DFT results

r²SCAN gives SrPtGe2Si (I4mm) a ⟨q_Bader⟩(Sr) of 1.41 e, a ⟨q_Bader⟩(Pt) of -1.37 e, a ⟨q_Bader⟩(Ge) of -0.03 e and a ⟨q_Bader⟩(Si) of 0.02 e. r²SCAN predicts that Al₆Ga₂Fe (No. 189) has a ⟨q_Bader⟩(Fe) of -3.97 e, a ⟨q_Bader⟩(Ga) of -1.81 e and a ⟨q_Bader⟩(Al) of 1.26 e. r2SCAN+rVV10 predicts that In₂TbPmTe₄ (No. 10) has a ⟨q_Bader⟩(Pm) of 1.71 e, a ⟨q_Bader⟩(Tb) of 1.73 e, a ⟨q_Bader⟩(In) of 0.56 e and a ⟨q_Bader⟩(Te) of -1.14 e. r²SCAN predicts that In₄Au₂EuCa (No. 38) has a ⟨q_Bader⟩(Ca) of 1.40 e, a ⟨q_Bader⟩(Eu) of 1.30 e, a ⟨q_Bader⟩(Au) of -1.34 e and a ⟨q_Bader⟩(In) of -0.01 e. r2SCAN+rVV10 gives Bi₂Sc₃Te (No. 12) a ⟨q_Bader⟩(Sc) of 1.55 e, a ⟨q_Bader⟩(Bi) of -1.60 e and a ⟨q_Bader⟩(Te) of -1.43 e. r²SCAN predicts that ScTi5Ga6 (C2/m) has a ⟨q_Bader⟩(Sc) of 1.30 e, a ⟨q_Bader⟩(Ti) of 0.96 e and a ⟨q_Bader⟩(Ga) of -1.02 e. r2SCAN+rVV10 gives Tl3Tb2ErSe6 (C2/m) a ⟨q_Bader⟩(Tl) of 0.58 e, a ⟨q_Bader⟩(Tb) of 1.87 e, a ⟨q_Bader⟩(Er) of 1.89 e and a ⟨q_Bader⟩(Se) of -1.22 e. r²SCAN predicts that Zn₆AgMg₂ (No. 12) has a ⟨q_Bader⟩(Mg) of 1.53 e, a ⟨q_Bader⟩(Ag) of -1.44 e and a ⟨q_Bader⟩(Zn) of -0.27 e.